- CsK2UF8 (space group I4/mmm): r²SCAN+U n(Cs 5p) per atom summed over filled states 5.9, DOS-weighted average of E − E_VBM over occupied Cs 5p states -6.27 eV, n(K 3p) per atom summed over filled states 6.0, DOS-weighted average of E − E_VBM over occupied K 3p states -11.35 eV, n(U 6d) per atom summed over filled states 1.3, DOS-weighted average of E − E_VBM over occupied U 6d states -4.54 eV
- beta-lithium phosphate (space group Pmn21), O vacancy (VO), Wyckoff position 2a (0, 0.82, 0.83): r²SCAN with HSE06 band edges (remark: further charges may be stable) charge-state transition level (+2/+1) referenced to the VBM 2.46 eV, charge-state transition level (+2/+1) under the CBM 5.55 eV, charge-state transition level (+1/0) referenced to the VBM 2.71 eV, charge-state transition level (+1/0) under the CBM 5.30 eV
- tetragonal ThNi2Si2 (001) surface (space group I4/mmm), a half-occupied layer of Th termination above Si: r²SCAN directionally averaged tensile surface stress 1.5 N/m
- tetragonal Mn2Fe4Ga2C (space group P4/mmm): r²SCAN principal component of the electric field gradient at the manganese site -8.45 ×10²¹ V/m², quadrupole asymmetry parameter for manganese 0.14, absolute value of the nuclear quadrupole coupling constant of manganese 67.4 MHz, position of the highest-frequency peak in the manganese NQR spectrum 20.1 MHz, principal component of the electric field gradient at the gallium site 0.68 ×10²¹ V/m², quadrupole asymmetry parameter for gallium 0.00
- orthorhombic Y3Si4 (010) surface (space group Cmcm), a half-occupied layer of Si termination above Y: r²SCAN displacement of surface silicon atoms away from the middle of the slab -0.53 Å
- monoclinic Ba3Pd2Zn4 (space group C2/m): r²SCAN ħω_p (intraband, unscreened) 3.18 eV, lowest unscreened intraband plasma energy over electric-field directions 2.33 eV, lowest plasmon frequency 6.67 eV, Q_LSP (−ε′/ε″) at 633 nm 0.51, solar absorptance α_s (opaque) 39 %, T_lum (film thickness 10 nm) 38 %
- C5H7NO5S (space group P21/c): r²SCAN+rVV10 splitting of the top two valence bands 0.00 eV
- orthorhombic Tm4HgS2 (space group Cmcm): r²SCAN shear modulus of elasticity 42 GPa, Young modulus 108 GPa